When P-3m1 HfSe2(0001) on F-43m ScPdSb(110) is calculated with r2SCAN+rVV10 with HSE06 band edges, the hole barrier from HfSe2 into ScPdSb is -0.68 eV and the electron barrier from ScPdSb into HfSe2 is -0.08 eV.
We ran r2SCAN+rVV10 with HSE06 band edges on ThO2(111) covered by Ba3Nb2O8(0001) and found that its hole barrier from Ba3Nb2O8 into ThO2 is -0.646 eV and its electron barrier from ThO2 into Ba3Nb2O8 is -0.487 eV.
We ran r2SCAN+rVV10 with HSE06 band edges on UO3(100) covered by Pb2ZrTiO6(110) [perovskite (100)] and found that its hole barrier from Pb2ZrTiO6 into UO3 is 0.409 eV.
We ran r2SCAN+rVV10 with HSE06 band edges on Fm-3m SrO(100) on C2/m AlNbO4(001) and found that its hole barrier from SrO into AlNbO4 is 1.97 eV and its electron barrier from AlNbO4 into SrO is 1.63 eV.
When P21/c ZrO2(11-1) on P21/c TaON(11-1) is calculated with r2SCAN+rVV10 with HSE06 band edges, the hole barrier from ZrO2 into TaON is -1.18 eV and the electron barrier from TaON into ZrO2 is 0.94 eV.
When Bi2O3(010) covered by GeS(100), fit 2 is calculated with r2SCAN+rVV10 with HSE06 band edges, the hole barrier from GeS into Bi2O3 is 1.77 eV and the electron barrier from Bi2O3 into GeS is 0.398 eV.
When P-3m1 CaMg2As2(0001) on P-4m2 Ga2AsP(100) [zincblende (110)] is calculated with r2SCAN+rVV10 with HSE06 band edges, the hole barrier from CaMg2As2 into Ga2AsP is -0.26 eV and the electron barrier from Ga2AsP into CaMg2As2 is -0.18 eV.
We ran r2SCAN+rVV10 with HSE06 band edges on SrMg2Bi2(10-11) covered by PtO2(100) and found that its hole barrier from PtO2 into SrMg2Bi2 is -1.04 eV and its electron barrier from SrMg2Bi2 into PtO2 is 0.51 eV.
When SnSe(010) [Cmcm] covered by NiF2(100) is calculated with r2SCAN+rVV10 with HSE06 band edges, the hole barrier from NiF2 into SnSe is -4.16 eV and the electron barrier from SnSe into NiF2 is 1.34 eV.
We ran r2SCAN+rVV10 with HSE06 band edges on Pnma BaCu2S2(001) on R-3c Al2O3(0001) and found that its hole barrier from BaCu2S2 into Al2O3 is 3.69 eV and its electron barrier from Al2O3 into BaCu2S2 is -2.48 eV.
We ran r2SCAN+rVV10 with HSE06 band edges on AlP(111)A covered by OsP2(010) and found that its hole barrier from OsP2 into AlP is -0.05 eV and its electron barrier from AlP into OsP2 is -0.93 eV.
When Bi2SiO5(110) covered by InGaSb2(100) [zincblende (110)] is calculated with r2SCAN+rVV10 with HSE06 band edges, the hole barrier from InGaSb2 into Bi2SiO5 is 3.07 eV.
When TaON(100) covered by LiZnN(110) is calculated with r2SCAN+rVV10 with HSE06 band edges, the hole barrier from LiZnN into TaON is 1.67 eV and the electron barrier from TaON into LiZnN is 0.489 eV.
We ran r2SCAN+rVV10 with HSE06 band edges on CsS(011) covered by Gd3NbO7(111) (remark: 4f levels left out) and found that its hole barrier from Gd3NbO7 into CsS is -1.35 eV and its electron barrier from CsS into Gd3NbO7 is 0.210 eV.
We ran r2SCAN+rVV10 with HSE06 band edges on F-43m GaN(100) on P42/mnm GeO2(100) and found that its hole barrier from GaN into GeO2 is 1.22 eV and its electron barrier from GeO2 into GaN is 0.48 eV.
We ran r2SCAN+rVV10 with HSE06 band edges on I-43d Bi4Ge3O12(100) on P21/c TaON(100) and found that its hole barrier from Bi4Ge3O12 into TaON is -0.55 eV.
We ran r2SCAN+rVV10 with HSE06 band edges on SiS2(010) covered by PbS(100) and found that its hole barrier from PbS into SiS2 is 2.61 eV.
When Ba2SnO4(001) covered by Ba2In2O5(100) is calculated with r2SCAN+rVV10 with HSE06 band edges, the hole barrier from Ba2In2O5 into Ba2SnO4 is 2.26 eV and the electron barrier from Ba2SnO4 into Ba2In2O5 is 0.0164 eV.
When Fd-3m Ge(111) on Fm-3m ZrO2(111) is calculated with r2SCAN+rVV10 with HSE06 band edges, the hole barrier from Ge into ZrO2 is 4.23 eV and the electron barrier from ZrO2 into Ge is -0.0897 eV. As measured, the interface of Ge with ZrO2 has a valence band offset of 3.36 eV (in size, XPS) and a conduction band offset of 1.79 eV (ZrO2's edge is the higher, PLD film, XPS).
When Rh2O3(010) covered by Te(10-10) is calculated with r2SCAN+rVV10 with HSE06 band edges, the hole barrier from Te into Rh2O3 is 1.05 eV and the electron barrier from Rh2O3 into Te is -1.10 eV.
When P-3m1 Er2O2Se(0001) on Fddd Sc2Se3(001) is calculated with r2SCAN+rVV10 with HSE06 band edges (remark: 4f levels left out), the hole barrier from Er2O2Se into Sc2Se3 is -0.28 eV and the electron barrier from Sc2Se3 into Er2O2Se is 1.45 eV.
When BaB2Se6(001) covered by La2TiO5(001) is calculated with r2SCAN+rVV10 with HSE06 band edges, the hole barrier from La2TiO5 into BaB2Se6 is -0.61 eV and the electron barrier from BaB2Se6 into La2TiO5 is 1.90 eV.
We ran r2SCAN+rVV10 with HSE06 band edges on NaF(100) covered by BAs(110) and found that its hole barrier from BAs into NaF is 3.48 eV and its electron barrier from NaF into BAs is -3.60 eV.
We ran r2SCAN+rVV10 with dielectric-dependent hybrid r2SCAN band edges on F-43m CuBr(110) on I-42d ZnGeAs2(110) (remark: this method missed its lab check) and found that its hole barrier from CuBr into ZnGeAs2 is -0.82 eV and its electron barrier from ZnGeAs2 into CuBr is 0.88 eV.
When Fm-3m LiF(100) on Fm-3m CaS(100) is calculated with r2SCAN+rVV10 with HSE06 band edges, the hole barrier from LiF into CaS is -5.01 eV and the electron barrier from CaS into LiF is 3.44 eV.
When P21/c Ba3P14(011) on P63/mmc WS2(0001) is calculated with r2SCAN+rVV10 with HSE06 band edges, the hole barrier from Ba3P14 into WS2 is -0.0566 eV and the electron barrier from WS2 into Ba3P14 is 0.874 eV.
We ran r2SCAN+rVV10 with HSE06 band edges on TeO2(110) covered by CaF2(111) and found that its hole barrier from CaF2 into TeO2 is -3.04 eV and its electron barrier from TeO2 into CaF2 is 2.32 eV.
We ran r2SCAN+rVV10 with HSE06 band edges on Si(100) covered by MgO2H2(0001), fit 2 and found that its hole barrier from MgO2H2 into Si is -0.889 eV and its electron barrier from Si into MgO2H2 is 4.54 eV.
When I-42d ZnSnP2(110) on I-42d ZnGeAs2(110) is calculated with r2SCAN+rVV10 with dielectric-dependent hybrid r2SCAN band edges (remark: not checked against measurements), the hole barrier from ZnSnP2 into ZnGeAs2 is -0.42 eV and the electron barrier from ZnGeAs2 into ZnSnP2 is 0.38 eV.
When MgTe(10-10) covered by ZrSe2(0001) is calculated with r2SCAN+rVV10 with HSE06 band edges, the hole barrier from ZrSe2 into MgTe is -0.195 eV and the electron barrier from MgTe into ZrSe2 is -2.46 eV.
When AlAs(100) covered by Cu2ZnSnSe4(100) is calculated with r2SCAN+rVV10 with HSE06 band edges, the hole barrier from Cu2ZnSnSe4 into AlAs is 0.53 eV and the electron barrier from AlAs into Cu2ZnSnSe4 is -0.69 eV.
We ran r2SCAN+rVV10 with HSE06 band edges on KCuO2(110) covered by MgGeN2(120) and found that its hole barrier from MgGeN2 into KCuO2 is 1.27 eV and its electron barrier from KCuO2 into MgGeN2 is 2.49 eV.